DFT-r2SCAN run on MgMoRh2 (Cmmm, #65) finished: unit cell volume = 117.5 Å³, number of formula units Z = 2
OFR2 run on BaSrSn2S4 (P2/m, #10) finished: volume of the unit cell = 215.3 Å³, number of atoms in the cell = 8, volume per atom = 26.91 Å³
r2SCAN+rVV10 run on Cu3Te2Se (Pmmn, #59) finished: conventional cell volume = 255.0 Å³, number of atoms in the cell = 12
r2SCAN+rVV10 run on C13H9ClOS (P21, #4) finished: volume of the unit cell (50 atoms) = 537.5 Å³, volume per atom = 10.75 Å³
r2SCAN+rVV10 run on C28H22N4O2 (P-1, #2) finished: volume of the conventional unit cell = 529.8 Å³, number of formula units Z = 1
DFT-PBE run on Ba2SmInSe5 (Cmc21) finished: unit cell volume = 1125 Å³, number of atoms in the cell = 36
PBEsol+D3 run on SnGe2SiO8 (P-1, #2) finished: unit cell volume = 117.2 Å³, number of formula units Z = 1
DFT-PBE run on KPb2Br5 (I4/mcm, #140) finished: volume of the unit cell = 1080 Å³, number of atoms in the cell = 32
DFT-HSE06 run on V4AlC2P (P-6m2) finished: unit cell volume (8 atoms) = 89.57 Å³, volume per atom = 11.20 Å³
B3LYP run on Ca3MnZr4(AsO4)8 (I-42m, #121) finished: volume of the conventional unit cell = 1200 Å³, number of atoms in the cell = 96
SevenNet-0 (machine-learned potential) run on MnPt4Co5 (P4/m, #83) finished: volume of the conventional unit cell = 129.9 Å³, number of atoms in the cell = 10
SevenNet-0 (machine-learned potential) run on LaSc3S4 (Pm-3m, #221) finished: unit-cell volume (Z = 1) = 161.0 Å³, volume per atom = 20.13 Å³
DFT-r2SCAN run on CaSc2HfO6 (P4/mmm, #123) finished: cell volume (10 atoms) = 123.9 Å³
r2SCAN+SOC run on InB4NSb4 (R3m, #160) finished: cell volume (hexagonal axes) = 534.3 Å³, number of atoms in the cell = 30, volume per atom = 17.81 Å³
DFT-r2SCAN run on Pb2ZnTeO6 (C2/m, #12) finished: unit-cell volume = 257.6 Å³, number of formula units Z = 2
rev-vdW-DF2 run on Zr7GeMo16O64 (C2/m, #12) finished: unit cell volume (176 atoms) = 2800 Å³
DFT-HSE06 run on KRb3Ag4Se4 (I4mm, #107) finished: cell volume V (24 atoms) = 676.4 Å³
DFT-r2SCAN run on Nb4VW3 (Pmmm) finished: unit-cell volume = 133.6 Å³, number of formula units Z = 1
PET-OMAD-S (machine-learned potential) run on CaMgZnGe2 (F222) finished: unit cell volume (Z = 4) = 402.4 Å³
MACE-MPA-0+D3(BJ) (machine-learned potential) run on RbCl3 (R-3m, #166) finished: cell volume V (hexagonal axes, Z = 3) = 533.6 Å³
PET-OMAD-S (machine-learned potential) run on SnSi3Ge4 (Pmm2) finished: unit-cell volume = 182.5 Å³, number of formula units Z = 1
DFT-r2SCAN run on Y3AuAl3 (Cmcm, #63) finished: cell volume (Z = 4) = 646.5 Å³
DFT-PBEsol run on Na2PbGeCl6 (R3, #146) finished: cell volume (hexagonal axes, Z = 3) = 803.8 Å³
rVV10 run on ZrTiSe4 (P2/m, #10) finished: unit-cell volume = 145.3 Å³, number of formula units Z = 1
HISS run on Mg2Hg4Se5Te (P3m1, #156) finished: conventional cell volume (12 atoms) = 347.6 Å³, volume per atom = 28.96 Å³
DFT-PBEsol run on Hf4Ge4Se3S (I4mm) finished: unit cell volume = 431.6 Å³, number of atoms in the cell = 24
LAK run on inyoite (CaB3O3(OH)5·4H2O) finished: unit cell volume (Z = 4) = 965.1 Å³
DFT-PBEsol run on Cd2Zn4SOTe4 (C2, #5) finished: conventional cell volume (Z = 2) = 596.1 Å³
r2SCAN+D3(BJ)-ATM run on WIr2Al (P4/mmm, #123) finished: volume of the conventional unit cell (Z = 1) = 56.24 Å³, volume per atom = 14.06 Å³
SevenNet-l3i5 (machine-learned potential) run on BiGaO3 (Imma, #74) finished: unit-cell volume (Z = 4) = 241.7 Å³
BLYP run on CsSrCl3 (P4/mbm, #127) finished: unit cell volume (10 atoms) = 382.5 Å³
r2SCAN+rVV10 run on CsCl-type LuCu finished: volume of the unit cell = 37.42 Å³, number of formula units Z = 1